formula & symmetry & method & result \\
\hline
LaZn2Si2 & P4/mmm & r2SCAN & unit-cell volume (Z = 1) 93.65 Å³ \\
PaB & Cmcm & r2SCAN & cell volume V 123.4 Å³; number of formula units Z 4; volume per atom 15.43 Å³ \\
Sr$_{2}$SnS$_{3}$F$_{2}$ & Pnma & vdW-DF3-opt2 & cell volume 661.1 Å³; number of atoms in the cell 32; volume per atom 20.66 Å³ \\
Na$_{2}$AuSb & Cmcm & r2SCAN+rVV10 & cell volume (Z = 4) 401.8 Å³ \\